* Pt2RhYZn3Zr2 (Amm2, #38): r2SCAN meta-GGA energy above the ground-state hull 62 meV atom⁻¹, crystal binding energy relative to isolated atoms 4.91 eV/atom, DOS at EF 0.75 per eV per atom, bare linear specific-heat coefficient γb 16.02 mJ/(mol K²), density 9.93 g/cm^3, spin-orbit-corrected formation energy per atom -0.832 eV/atom
* Mg16Zn12Sn (Cm): r2SCAN meta-GGA energy above the ground-state hull 58 meV atom⁻¹, crystal binding energy relative to isolated atoms 1.74 eV/atom, DOS at EF 0.32 per eV per atom, bare linear specific-heat coefficient γb 22.0 mJ/(mol K²), density 4.03 g/cm^3, spin-orbit-corrected formation energy per atom -0.072 eV/atom
* Al4Au4Ba (P42/nmc, #137): r2SCAN meta-GGA energy above the ground-state hull 58 meV atom⁻¹, crystal binding energy relative to isolated atoms 3.92 eV/atom, DOS at EF 0.39 per eV per atom, bare linear specific-heat coefficient γb 8.37 mJ/(mol K²), density 9.33 g/cm^3, spin-orbit-corrected formation energy per atom -0.606 eV/atom
* NPSe2Y4 (P2/m, #10): r2SCAN meta-GGA energy above the ground-state hull 88 meV atom⁻¹, crystal binding energy relative to isolated atoms 5.65 eV/atom, DOS at EF 0.30 per eV per atom, bare linear specific-heat coefficient γb 5.76 mJ/(mol K²), density 5.45 g/cm^3
* Ba2BiTe4 (C2/m, #12): r2SCAN+rVV10 energy above the ground-state hull 97 meV atom⁻¹, crystal binding energy relative to isolated atoms 3.66 eV/atom, DOS at EF 0.33 per eV per atom, bare linear specific-heat coefficient γb 5.39 mJ/(mol K²), density 6.36 g/cm^3, spin-orbit-corrected formation energy per atom -1.201 eV/atom
* Co4SiY (P-6m2, #187): r2SCAN meta-GGA energy above the ground-state hull 84 meV atom⁻¹, crystal binding energy relative to isolated atoms 4.90 eV/atom, DOS at EF 0.58 per eV per atom, bare linear specific-heat coefficient γb 8.22 mJ/(mol K²), density 7.08 g/cm^3
* TiTaV4 (F-43m): r2SCAN meta-GGA energy above the ground-state hull 77 meV atom⁻¹, crystal binding energy relative to isolated atoms 5.22 eV/atom, DOS at EF 1.81 per eV per atom, bare linear specific-heat coefficient γb 25.62 mJ/(mol K²), density 8.07 g/cm^3, spin-orbit-corrected formation energy per atom -0.002 eV/atom
* ScRh3Si7 (R-3c): r2SCAN meta-GGA energy above the ground-state hull 2 meV atom⁻¹, crystal binding energy relative to isolated atoms 5.48 eV/atom, DOS at EF 0.13 per eV per atom, bare linear specific-heat coefficient γb 3.3 mJ/(mol K²), density 5.69 g/cm^3; vs lab value: density 5.706 g/cm³ (from lattice constants, X-ray diffraction)